Simulation summary

At the r²SCAN+rVV10, harmonic, at constant volume level, PdBr2 [C2/m, No. 12] shows an isochoric heat capacity at 298 K from r2SCAN harmonic lattice dynamics of 71.4 J/(mol K).
According to r²SCAN, harmonic, at constant volume, Y2ScB4N [P63/mmc] has an isochoric heat capacity at 298 K from r2SCAN harmonic lattice dynamics of 144.0 J/(mol K).
At the r²SCAN+rVV10, harmonic, at constant volume level, CsVN2 [Fd-3m, No. 227] shows an isochoric heat capacity at 298 K from r2SCAN harmonic lattice dynamics of 78.0 J/(mol K).
At the r²SCAN, harmonic, at constant volume level, VRuAs [F-43m, No. 216] shows an isochoric heat capacity at 298 K from r2SCAN harmonic lattice dynamics of 68.1 J/(mol K).
At the r²SCAN, harmonic, at constant volume level, FeNiSi2 [P21, No. 4] (element: Ni) shows an isochoric heat capacity at 298 K from r2SCAN harmonic lattice dynamics of 84.0 J/(mol K).
According to r²SCAN, harmonic, at constant volume, LiPtH [P4/mmm, No. 123] (element: H) has an isochoric heat capacity at 298 K from r2SCAN harmonic lattice dynamics of 49.2 J/(mol K).
According to r²SCAN, harmonic, at constant volume, RaBaPbTeO6 [I-4] has an isochoric heat capacity at 298 K from r2SCAN harmonic lattice dynamics of 210 J/(mol K).
According to r²SCAN, harmonic, at constant volume, Be2NbN3 [Cc, No. 9] has an isochoric heat capacity at 298 K from r2SCAN harmonic lattice dynamics of 91.8 J/(mol K).
According to r²SCAN, harmonic, at constant volume, Pa3Co3Sb4 [I-43d, No. 220] (element: Sb) has an isochoric heat capacity at 298 K from r2SCAN harmonic lattice dynamics of 239 J/(mol K).
At the r²SCAN, harmonic, at constant volume level, Sr4Pt4GeP3 [R3] shows an isochoric heat capacity at 298 K from r2SCAN harmonic lattice dynamics of 281 J/(mol K).
At the r²SCAN, harmonic, at constant volume level, LaIn2Sn [P4/mmm, No. 123] shows an isochoric heat capacity at 298 K from r2SCAN harmonic lattice dynamics of 98.0 J/(mol K).
According to r²SCAN+rVV10, harmonic, at constant volume, ZnGa2GeN4 [Pmn21, No. 31] (element: Ge) has an isochoric heat capacity at 298 K from r2SCAN harmonic lattice dynamics of 139.2 J/(mol K).
According to r²SCAN, harmonic, at constant volume, Li8Ca3MgF16 [P4mm, No. 99] has an isochoric heat capacity at 298 K from r2SCAN harmonic lattice dynamics of 574 J/(mol K).
At the r²SCAN, harmonic, at constant volume level, Li3AlF6 [C2, No. 5] shows an isochoric heat capacity at 298 K from r2SCAN harmonic lattice dynamics of 194 J/(mol K). As measured, Li3AlF6 (B) has a heat capacity of 48.362 cal/(mol K) (298 K).
At the r²SCAN+rVV10, harmonic, at constant volume level, vacancy-ordered double perovskite Cs2TeI6 shows an isochoric heat capacity at 298 K from r2SCAN harmonic lattice dynamics of 222.3 J/(mol K).
According to r²SCAN, harmonic, at constant volume, Ta3NTe3 [P63/m] (element: Te) has an isochoric heat capacity at 298 K from r2SCAN harmonic lattice dynamics of 164.5 J/(mol K).
According to r²SCAN+rVV10, harmonic, at constant volume, Tl2MgBr2Cl2 [I4/mmm] has an isochoric heat capacity at 298 K from r2SCAN harmonic lattice dynamics of 168.0 J/(mol K).
At the r²SCAN, harmonic, at constant volume level, MgCo2B2 [I4/mmm, No. 139] shows an isochoric heat capacity at 298 K from r2SCAN harmonic lattice dynamics of 94.5 J/(mol K).
At the r²SCAN, harmonic, at constant volume level, RbTaF6 [Fm-3m, No. 225] shows an isochoric heat capacity at 298 K from r2SCAN harmonic lattice dynamics of 168.8 J/(mol K).
At the r²SCAN, harmonic, at constant volume level, RbCdP [P63/mmc, No. 194] shows an isochoric heat capacity at 298 K from r2SCAN harmonic lattice dynamics of 71.4 J/(mol K).
At the r²SCAN+rVV10, harmonic, at constant volume level, 2H-WS2 [P63/mmc] shows an isochoric heat capacity at 298 K from r2SCAN harmonic lattice dynamics of 63.0 J/(mol K). When WS2 (P63/mmc) is measured, the heat capacity is 63.5 J/(mol K) (298 K).
According to r²SCAN, harmonic, at constant volume, Zr3Sn [Pm-3m, No. 221] has an isochoric heat capacity at 298 K from r2SCAN harmonic lattice dynamics of 96.4 J/(mol K).
According to r²SCAN, harmonic, at constant volume, Ca2Pd2Cd [Immm, No. 71] (element: Cd) has an isochoric heat capacity at 298 K from r2SCAN harmonic lattice dynamics of 120.5 J/(mol K).
According to r²SCAN, harmonic, at constant volume, LaZrTaO6 [P321, No. 150] has an isochoric heat capacity at 298 K from r2SCAN harmonic lattice dynamics of 174.6 J/(mol K).
According to r²SCAN+rVV10, harmonic, at constant volume, BaRu2Sb2 [I4/mmm, No. 139] (element: Sb) has an isochoric heat capacity at 298 K from r2SCAN harmonic lattice dynamics of 118.5 J/(mol K).
According to r²SCAN, harmonic, at constant volume, Li5Ni3Si4 [P-3m1, No. 164] has an isochoric heat capacity at 298 K from r2SCAN harmonic lattice dynamics of 246 J/(mol K).
According to r²SCAN, harmonic, at constant volume, Ba2HfTiO6 [Fm-3m, No. 225] has an isochoric heat capacity at 298 K from r2SCAN harmonic lattice dynamics of 205 J/(mol K).
According to r²SCAN, harmonic, at constant volume, LuCdIn2 [P4/mmm] (element: Cd) has an isochoric heat capacity at 298 K from r2SCAN harmonic lattice dynamics of 98.0 J/(mol K).
At the r²SCAN, harmonic, at constant volume level, Cs3AgO [P63/mmc, No. 194] (element: Ag) shows an isochoric heat capacity at 298 K from r2SCAN harmonic lattice dynamics of 122.0 J/(mol K).
At the r²SCAN+rVV10, harmonic, at constant volume level, Nb3Te4 [P63/m, No. 176] (element: Te) shows an isochoric heat capacity at 298 K from r2SCAN harmonic lattice dynamics of 166.6 J/(mol K).
According to r²SCAN+rVV10, harmonic, at constant volume, TlLuSe2 [R-3m, No. 166] has an isochoric heat capacity at 298 K from r2SCAN harmonic lattice dynamics of 97.2 J/(mol K).
According to r²SCAN+rVV10, harmonic, at constant volume, LiPb2O2Cl [Cm, No. 8] has an isochoric heat capacity at 298 K from r2SCAN harmonic lattice dynamics of 130.2 J/(mol K).